Simulation summary

compound; space group; case; method; result; expt.
EuSiO3; Pm-3m, #221; -; DFT-r2SCAN; "density 7.63 g/cm^3; E_hull (compound itself excluded from the hull) 273 meV atom⁻¹; cohesive energy Ec 6.00 eV atom⁻¹; electronic density of states at the Fermi level N(EF) 0.35 per eV per atom"; -
Rb2VNF5; I4/mmm, #139; -; r2SCAN+U; "density 3.15 g/cm^3; E_hull (compound itself excluded from the hull) 168 meV atom⁻¹"; -
ilmenite-type ZnSiO3; R-3, #148; -; DFT-r2SCAN; "density 5.24 g/cm^3; E_hull (compound itself excluded from the hull) 115 meV atom⁻¹; cohesive energy Ec 5.31 eV atom⁻¹"; density 5.253 g/cm³ (ilmenite, X-ray density, powder X-ray diffraction)
K2Mn2FeS4; Ccce; -; DFT-PBE; "density 3.11 g/cm^3; cohesive energy Ec 3.83 eV atom⁻¹"; -
Ni2SeBr2; P-3m1, #164; -; r2SCAN+rVV10; "density 5.84 g/cm^3; cohesive energy Ec 3.64 eV atom⁻¹"; -
Li4ZnF6; C2/m; -; DFT-r2SCAN; "density 3.35 g/cm^3; cohesive energy Ec 4.17 eV atom⁻¹"; -
gallium indium nitride (Ga3InN); Pm-3m, #221; -; DFT-PBEsol; "density 6.710 g/cm^3; mean nearest-neighbour distance 2.368 Å; length of lattice vector a 4.373 Å; average distance from the Ga site to its 2 nearest neighbors 2.187 Å"; -
K4ZnO2(O2); C2/m, #12; -; DFT-r2SCAN; "density 2.75 g/cm^3; E_hull (compound itself excluded from the hull) 45 meV atom⁻¹; cohesive energy Ec 3.11 eV atom⁻¹"; -
LiBeNiCo3O8; R3m, #160; spin-restricted; r2SCAN+U; density 5.30 g/cm^3; -
LiBC2; C2, #5; -; DFT-r2SCAN; "density 2.10 g/cm^3; cohesive energy Ec 6.04 eV atom⁻¹; electronic density of states at the Fermi level N(EF) 0.02 per eV per atom"; -
intermetallic NaRh2Zn3; P6/mmm, #191; -; DFT-r2SCAN; "density 7.15 g/cm^3; cohesive energy Ec 2.97 eV atom⁻¹; electronic density of states at the Fermi level N(EF) 0.61 per eV per atom"; -
PdSiSe3; C2/m; -; rev-vdW-DF2; "density 5.15 g/cm^3; E_hull (compound itself excluded from the hull) 25 meV atom⁻¹"; -
intermetallic MnFe2CoRh2; P-3m1, #164; -; DFT-r2SCAN; "density 9.13 g/cm^3; E_hull (compound itself excluded from the hull) 28 meV atom⁻¹; cohesive energy Ec 4.98 eV atom⁻¹; electronic density of states at the Fermi level N(EF) 0.12 per eV per atom"; -
intermetallic GdMgAl4; F-43m, #216; -; DFT-r2SCAN; "density 4.09 g/cm^3; E_hull (compound itself excluded from the hull) 51 meV atom⁻¹; cohesive energy Ec 3.61 eV atom⁻¹; electronic density of states at the Fermi level N(EF) 0.57 per eV per atom"; -
intermetallic Zr6Co7Al16; Fm-3m, #225; -; DFT-r2SCAN; "density 5.34 g/cm^3; E_hull (compound itself excluded from the hull) 3 meV atom⁻¹; cohesive energy Ec 4.87 eV atom⁻¹; electronic density of states at the Fermi level N(EF) 0.46 per eV per atom"; -
lithium scandium phosphide (Li2ScP2); P-3m1, #164; -; DFT-r2SCAN; "density 2.33 g/cm^3; cohesive energy Ec 3.76 eV atom⁻¹; electronic density of states at the Fermi level N(EF) 0.358 per eV per atom"; -
zinc tin oxide (ZnSnO2); P4/nmm, #129; superlattice period 2 + 2; PBE+D3(BJ); "density 6.049 g/cm^3; mean nearest-neighbour distance 2.079 Å; length of lattice vector a 3.885 Å; length of lattice vector c 7.860 Å; Sn–neighbour distance averaged over the 4 closest atoms 2.253 Å; Zn–neighbour distance averaged over the 4 closest atoms 2.021 Å"; -
Pb5Sn4Te10; P4/m; -; DFT-r2SCAN; "density 7.14 g/cm^3; E_hull (compound itself excluded from the hull) 54 meV atom⁻¹; cohesive energy Ec 2.95 eV atom⁻¹; electronic density of states at the Fermi level N(EF) 0.58 per eV per atom"; -
In4N2S3; C2/m, #12; -; r2SCAN+rVV10; "density 5.64 g/cm^3; E_hull (compound itself excluded from the hull) 154 meV atom⁻¹; cohesive energy Ec 3.62 eV atom⁻¹"; -
silver palladium fluoride (AgPdF3); I4/mcm, #140; -; DFT-r2SCAN; "density 6.41 g/cm^3; E_hull (compound itself excluded from the hull) 19 meV atom⁻¹; cohesive energy Ec 3.23 eV atom⁻¹"; -
zinc-blende ZnS; -; +1.6% isotropic strain within the (001) plane; DFT-PBEsol; "density 4.176 g/cm^3; mean nearest-neighbour distance 2.327 Å; min. S–1NN distance 2.327 Å; d_max from S to its first coordination shell 2.327 Å"; unstrained ZnS (F-43m): density 4080 kg/m³ (polycrystal, standard CVD)
Cs2NiSbP; P2_1/m, #11; -; DFT-r2SCAN; "density 4.66 g/cm^3; E_hull (compound itself excluded from the hull) 101 meV atom⁻¹; cohesive energy Ec 2.89 eV atom⁻¹"; -
lithium thallium sulfide (Li5TlS4); P-3m1, #164; -; DFT-r2SCAN; "density 3.26 g/cm^3; E_hull (compound itself excluded from the hull) 38 meV atom⁻¹; cohesive energy Ec 3.35 eV atom⁻¹"; -
FeIn2O5H; P-3m1, #164; -; r2SCAN+rVV10; "density 6.02 g/cm^3; E_hull (compound itself excluded from the hull) 37 meV atom⁻¹; cohesive energy Ec 4.68 eV atom⁻¹"; -
intermetallic YMnIn; Amm2, #38; -; DFT-r2SCAN; "density 6.03 g/cm^3; E_hull (compound itself excluded from the hull) 27 meV atom⁻¹; cohesive energy Ec 3.64 eV atom⁻¹; electronic density of states at the Fermi level N(EF) 0.33 per eV per atom"; -
nickel titanium oxide (NiTiO3); P1, #1; -; r2SCAN+U; "density 4.96 g/cm^3; E_hull (compound itself excluded from the hull) 52 meV atom⁻¹"; NiTiO3 (hexagonal, R-3): density 5 g/cm³ (298 K)
bixbyite Al2O3; -; -; DFT-PBE; "density 3.753 g/cm^3; mean nearest-neighbour distance 1.876 Å; length of lattice vector a 8.970 Å; average distance from the Al site to its 6 nearest neighbors 1.934 Å"; Al2O3 (R-3c): density 3.96 g/cm³ (ceramic, sintered)
gamma-In2S3; P-3m1; -; optB86b-vdW; "density 4.73 g/cm^3; E_hull (compound itself excluded from the hull) 23 meV atom⁻¹"; density 4.75 g/cm³ (γ, layered, stabilised with As)
yttrium tin fluoride (YSnF7); P2_1/m, #11; -; DFT-PBE; "density 4.02 g/cm^3; E_hull (compound itself excluded from the hull) -77 meV atom⁻¹; cohesive energy Ec 4.93 eV atom⁻¹"; -
Cs3As5O9; P31m; -; DFT-r2SCAN; "density 3.95 g/cm^3; E_hull (compound itself excluded from the hull) -24 meV atom⁻¹; cohesive energy Ec 4.01 eV atom⁻¹"; -
Ni2In-type Zr2Al; -; -; DFT-r2SCAN; "density 5.64 g/cm^3; E_hull (compound itself excluded from the hull) 11 meV atom⁻¹; cohesive energy Ec 5.38 eV atom⁻¹; electronic density of states at the Fermi level N(EF) 0.84 per eV per atom"; Zr2Al (phase not stated): density 5.654 g/cm³ (X-ray density)
CoAs; P63/mmc; -; DFT-r2SCAN; "density 8.21 g/cm^3; E_hull (compound itself excluded from the hull) 43 meV atom⁻¹; cohesive energy Ec 3.96 eV atom⁻¹; electronic density of states at the Fermi level N(EF) 0.49 per eV per atom"; CoAs (orthorhombic, Pnma): density 8.22 g/cm³ (298 K)